anorpiment (arsenic(III) sulfide), neutral arsenic-site vacancy (V_As); r2SCAN+rVV10; net magnetic moment of the vacancy supercell relative to the pristine supercell: 1 μB